Q: What does DFT-r2SCAN give for TaNb6Mo (Cmmm)?
A: The shear modulus is 32.8 GPa, the Young's modulus is 93.1 GPa, the Poisson ratio is 0.42, the density is 9.80 g/cm³, the hydrostatic bulk modulus is 188 GPa and the universal anisotropy index is 2.0.

Q: What does r²SCAN+rVV10 give for C12H4N4S3 (Pna2_1) (under 3 GPa)?
A: The computed band gap is 1.18 eV.

Task: estimate the r²SCAN+rVV10 with HSE06 band edges result for a magnesium-on-cadmium antisite in ordered Mg0.5Cd0.5Se (P-4m2) (growth conditions giving the lowest defect formation energy).
Answer: formation energy with Fermi level at valence band top (charge +2) 0.78 eV and formation energy with Fermi level at valence band top (charge 0) 0.01 eV

Q: What does DFT-r2SCAN give for K4CdV5O15Cl (P4)?
A: The mean electron effective mass is 11.00 electron masses.

Q: What does r²SCAN+rVV10 with HSE06 band edges give for a bilayer with HfSSe on top of MoTeSe (remark: this method failed a lab check: barrier for holes)?
A: The hole barrier from the lower sheet into the upper is 0.404 eV.

Task: estimate the DFT-PBEsol result for MoRuHg (I4mm).
Answer: formation energy 0.22 eV per atom

Task: estimate the DFT-PBEsol result for NbV4Ni (F-43m).
Answer: lowest optical phonon at the zone centre (negative if imaginary) 138.9 cm⁻¹

Task: estimate the DFT-PBEsol result for RhCu2Al2 (P3m1).
Answer: volume 14.2 Å³ per atom

Q: What does r²SCAN+rVV10 give for the (011) surface plane of BaAs2 (Pc) (outermost layer As, subsurface Ba)?
A: The work function is 3.57 eV.

Q: What does DFT-r2SCAN give for Hf2RhGe (P21/m)?
A: The nearest neighbours (Rh–Ge) is 2.63 Å and the nearest neighbours (Hf–Rh) is 2.71 Å.

Task: estimate the DFT-r2SCAN result for Gd3AsSe2 (Immm).
Answer: net magnetic moment 0.00 μB per atom

Q: What does r²SCAN+rVV10 give for TeSeO4 (Pca2_1)?
A: The net magnetic moment is 0.00 μB per atom.